## AlCu₂BaS₄ (I222, No. 23)
r2SCAN results
band centre from the Fermi level (filled shells, S 3p): -2.43 eV

## Bi₃In₃Sr₂ (Pmmm, No. 47)
r²SCAN+rVV10 results
band centre from the Fermi level (filled shells, Bi 6p): -2.39 eV

## La₆As₃SeS₂ (C2/m, No. 12)
r²SCAN+rVV10 results
band centre from the Fermi level (filled shells, As 4p): -2.56 eV
electrons per atom (filled shells, Se 4p): 4.5
band centre from the Fermi level (filled shells, Se 4p): -4.28 eV
electrons per atom (filled shells, S 3p): 4.6
band centre from the Fermi level (filled shells, S 3p): -4.47 eV

## Y3SbS2 (P-3m1)
r2SCAN results
band centre from the Fermi level (filled shells, S 3p): -5.47 eV

## Rb2Pd2US4 (C2/m)
r2SCAN results
band centre from the Fermi level (filled shells, U 5f): -1.31 eV
electrons per atom (filled shells, S 3p): 4.6
band centre from the Fermi level (filled shells, S 3p): -3.61 eV

## Y7C2Bi3 (Cmmm)
r²SCAN+rVV10 results
band centre from the Fermi level (filled shells, Bi 6p): -3.26 eV

## Bi₂In₅ (C2/m, No. 12)
r²SCAN+rVV10 results
band centre from the Fermi level (filled shells, Bi 6p): -2.71 eV

## Y₆P₂Te₃Se (C2/m, No. 12)
r²SCAN+rVV10 results
band centre from the Fermi level (filled shells, Te 5p): -4.09 eV
electrons per atom (filled shells, Se 4p): 4.6
band centre from the Fermi level (filled shells, Se 4p): -5.16 eV

## BaYNi2P2 (P-3m1)
r2SCAN results
band centre from the Fermi level (filled shells, P 3p): -3.45 eV

## GaBi (gallium bismuthide) (Fmmm, No. 69)
r²SCAN+rVV10 results
band centre from the Fermi level (filled shells, Bi 6p): -2.76 eV

## Cs2BiTe3 (Cmcm)
r²SCAN+rVV10 results
band centre from the Fermi level (filled shells, Te 5s): -10.88 eV
electrons per atom (filled shells, Te 5p): 4.7
band centre from the Fermi level (filled shells, Te 5p): -2.32 eV

## SbTeSe (C2/m)
r²SCAN+rVV10 results
band centre from the Fermi level (filled shells, Te 5p): -2.61 eV
electrons per atom (filled shells, Se 4p): 4.4
band centre from the Fermi level (filled shells, Se 4p): -2.69 eV

## Sn₆TeSe₂S₃ (C2/m, No. 12)
r²SCAN+rVV10 results
band centre from the Fermi level (filled shells, Te 5p): -3.20 eV
electrons per atom (filled shells, Se 4p): 4.5
band centre from the Fermi level (filled shells, Se 4p): -3.56 eV
electrons per atom (filled shells, S 3p): 4.6
band centre from the Fermi level (filled shells, S 3p): -3.86 eV

## TiSb₃S₈ (R3̄m, No. 166)
r²SCAN+rVV10 results
band centre from the Fermi level (filled shells, S 3p): -3.18 eV